compound	space group	theory	result
Cd2In2O5	#160	DFT-HSE06	unit cell volume (hexagonal axes) 395.1 Å³; number of formula units Z 3
KMnF4	P21/c	r²SCAN+U	cell volume V 172.3 Å³; number of formula units Z 2; volume per atom 14.36 Å³
SnGeSiN4	#11	r²SCAN+D3(BJ)	unit cell volume 180.2 Å³; number of formula units Z 2
BaPdZn2	#160	DFT-PBEsol	cell volume (hexagonal axes, 12 atoms) 282.1 Å³
MgCo2F6	#162	DFT (LDA)	cell volume V 93.29 Å³; number of atoms in the cell 9
CsSbTe	P21/m	r²SCAN+rVV10	unit-cell volume (Z = 2) 271.4 Å³
SrMg2Bi2	#164	TPSS	unit cell volume 161.8 Å³; number of formula units Z 1
ZrNb5C5	#12	DFT-PBEsol	volume of the unit cell (Z = 2) 267.5 Å³
ZrTi3Mn4Fe4	P-4m2	DFT-r2SCAN	unit cell volume 165.7 Å³; number of formula units Z 1
ScTi7N8	#225	DFT-r2SCAN	cell volume 619.5 Å³; number of formula units Z 4
SrThF6	#12	DFT-r2SCAN	volume of the unit cell (Z = 4) 433.6 Å³
Ga4Al2SbAs5	#156	r²SCAN+rVV10	volume of the conventional unit cell 282.5 Å³; number of formula units Z 1; volume per atom 23.54 Å³